First-principles data

Task: estimate the the RPA on parting layers (on PBEsol's orbitals, with optB86b-vdW's spacing and relaxation) result for β-InSe.
Answer: RPA exfoliation energy 14.3 meV/Å²

Task: estimate the r2SCAN result for MgSn5 (space group No. 12).
Answer: computed band-gap energy 0.00 eV

Q: What does WC give for CsInO8W2 (space group No. 164) (-2% (10-10) biaxial strain)?
A: The computed band-gap energy is 4.31 eV.

Q: What does r2SCAN+rVV10 give for BiPdSr (space group No. 194)?
A: The mean atoms-in-molecules (AIM) basin volume for Sr is 20.4 Å^3, the mean atoms-in-molecules (AIM) basin volume for Pd is 28.0 Å^3 and the mean atoms-in-molecules (AIM) basin volume for Bi is 36.5 Å^3.

Task: estimate the PBEsol result for CdCr2GeO6 (space group No. 146) (using the CdCr2SnO6 cell parameters).
Answer: VRH shear modulus G 77.68 GPa, Young's modulus (Voigt–Reuss–Hill average) 199.5 GPa, second-order elastic constant C11 279.2 GPa, second-order elastic constant C12 118.3 GPa, second-order elastic constant C13 93.79 GPa and second-order elastic constant C33 227.2 GPa

Q: What does r2SCAN+U give for orthorhombic perovskite CoO3Tb?
A: The me* (DOS) is 3.0 m₀, the Nc at 300 K is 1.3e+20 cm^-3, the energy separation to the next conduction band is 0.00 eV, the mh* is 6.2 m₀, the density-of-states mass md* for holes is 18 m₀ and the valence-band effective DOS at 300 K is 2e+21 cm^-3.

Q: What does HSE06 give for Li2Ga7 (space group Cm)?
A: The computed band-gap energy is 0.33 eV.

Q: What does r2SCAN+U give for Co3FeO16P4 (space group No. 6)?
A: The me* (DOS) is 10 m₀, the Nc at 300 K is 8.3e+20 cm^-3, the energy difference from the first conduction band to the next with the same spin is 0.05 eV, the energy of the opposite-spin conduction band minimum above the CBM is 0.05 eV, the mh* is 6.7 m₀ and the density-of-states mass md* for holes is 8.8 m₀.